We ran optB86b-vdW on tetragonal Cu2Ru3AlCo2 (space group I4mm, No. 107) (remark: doubtful: it includes the strain energy of another functional's geometry) and found that its mixing enthalpy with respect to P4/mmm CoRu2Cu and P4/mmm CoAl2Cu is -34.07 meV atom⁻¹.